Formula & Symmetry & Theory & Result \\
\hline
Ag1 Ga2 Li1 S4 & I-4 & r2SCAN+rVV10 & unit cell volume (16 atoms) 327.5 Å³ \\
YZnAsO & R-3m & r2SCAN0 & unit cell volume (hexagonal axes, Z = 6) 414.3 Å³ \\
Pb2 Se1 Te1 & P3m1 & DFT-LDA & unit cell volume 148.1 Å³; number of atoms in the cell 4 \\
Eu1 Pr5 & Cmmm & r2SCAN meta-GGA & unit cell volume (Z = 2) 450.6 Å³ \\
Cl1 Cr2 I1 S2 & Pmm2 & r2SCAN+rVV10 & unit cell volume 136.5 Å³; number of atoms in the cell 6; volume per atom 22.76 Å³ \\
Cl6 In2 La1 Na1 & R3 & r2SCAN meta-GGA & unit cell volume (hexagonal axes, 30 atoms) 952.7 Å³ \\
C4 Ca1 Cd1 N4 S4 & C2 & HSEsol & unit cell volume 539.0 Å³; number of formula units Z 2; volume per atom 19.25 Å³ \\
HfS (hafnium monosulfide) & I4$_{1}$md & r2SCAN meta-GGA & unit cell volume 136.9 Å³; number of atoms in the cell 8; volume per atom 17.11 Å³ \\
Ag3 F8 Li2 Mn1 & P1 & PBE+U & unit cell volume 194.9 Å³; number of atoms in the cell 14 \\
lithium tungsten oxide-I & - & r2SCAN+D4 & unit cell volume (hexagonal axes, Z = 18) 1705 Å³ \\
CsNa2SbSe4 & I-42m & vdW-DF-cx & unit cell volume (16 atoms) 528.4 Å³ \\
Cu1 Pd1 Sn4 & P4/mmm & MACE-MPA-0 (machine-learned potential) & unit cell volume 141.4 Å³; number of formula units Z 1 \\
Th3P4-type La$_{3}$S$_{4}$ & - & r2SCANh & unit cell volume 669.8 Å³; number of atoms in the cell 28; volume per atom 23.92 Å³ \\
La3O4Br & P4/mmm & r2SCAN meta-GGA & unit cell volume 160.7 Å³; number of formula units Z 1 \\
Ge2 Si1 Zr1 & P3m1 & DFT (PBEsol) & unit cell volume (Z = 2) 161.1 Å³; volume per atom 20.14 Å³ \\
H6 N1 P1 S2 & Cmme & r2SCAN+rVV10 & unit cell volume 486.4 Å³; number of atoms in the cell 40 \\
Cs2 F6 Ga1 Li1 & Fm-3m & r2SCAN meta-GGA & unit cell volume 619.6 Å³; number of formula units Z 4; volume per atom 15.49 Å³ \\
Al2 Ga2 In1 P5 & Pm & GFN1-xTB (tight binding) & unit cell volume 454.0 Å³; number of formula units Z 2 \\
V2O5 & C2/m & r2SCAN+U & unit cell volume (Z = 2) 178.9 Å³ \\
Cd1 Mg2 Se2 Te4 Zn3 & C2 & DFT (PBEsol) & unit cell volume (24 atoms) 682.6 Å³ \\
C6 Co21 Hf2 & Fm-3m & DFT (PBE) & unit cell volume 1137 Å³; number of atoms in the cell 116; volume per atom 9.800 Å³ \\
Dy1 N2 O1 Ta1 & Pna2$_{1}$ & r2SCAN meta-GGA & unit cell volume 246.0 Å³; number of formula units Z 4 \\
Al1 Ga3 Mg1 O8 Zn1 & R3m & DFT (PBEsol) & unit cell volume (hexagonal axes, 42 atoms) 428.2 Å³ \\
Cd2 S1 Te4 Zn3 & R3m & r2SCAN+rVV10 & unit cell volume (hexagonal axes) 862.6 Å³; number of formula units Z 3; volume per atom 28.75 Å³ \\
Cd1 Cu2 S2 Se2 Si1 & C2 & r2SCAN+rVV10 & unit cell volume 326.2 Å³; number of atoms in the cell 16; volume per atom 20.39 Å³ \\
Cs1 F1 O5 Ru2 & Imma & r2SCAN meta-GGA & unit cell volume 530.3 Å³; number of formula units Z 4 \\
Hf1 O4 Sn1 & P-4m2 & DFT (PBE) & unit cell volume (Z = 1) 69.81 Å³; volume per atom 11.64 Å³ \\
Cd1 K2 P2 Zn1 & P-6m2 & r2SCAN meta-GGA & unit cell volume 157.0 Å³; number of formula units Z 1 \\
Gd1 Nb3 O6 & P6$_{3}$22 & r2SCAN meta-GGA & unit cell volume 259.8 Å³; number of atoms in the cell 20 \\
Al2 As1 In3 Sb4 & R3m & DFT (PBE) & unit cell volume (hexagonal axes, 30 atoms) 983.5 Å³ \\
Al1 Mg5 Pd1 & P4/mmm & revTPSS & unit cell volume (7 atoms) 142.5 Å³ \\
Fe2 Ir1 Mn1 O6 & R3 & r2SCAN+U & unit cell volume (hexagonal axes) 315.9 Å³; number of atoms in the cell 30; volume per atom 10.53 Å³ \\